Calculated properties

1. LaZn (space group No. 221): DFT-PBE N(E) within ~0.2 eV of EF 1.047 states/eV per atom, average band velocity magnitude at EF 3.972 10⁵ m/s